{"compound": "Sr7MgTi12O32", "space_group": "Cm", "method": "HSEsol", "net magnetic moment [μB per formula unit]": 0.00}
{"compound": "CaWBO5", "space_group": "C2/c", "method": "r²SCAN+U", "net moment [μB/formula unit]": 0.00}